Q: What does r2SCAN+rVV10 with HSE06's edges give for HfZr2N (Cmc21)?
A: The electron barrier height Φe of the Schottky contact to GaN(10−10), calculated with r2SCAN+rVV10 and HSE06 band-edge positions is 1.71 eV and the ΦBp at the GaN(10−10) interface (r2SCAN+rVV10, HSE06 band edges) is 1.54 eV.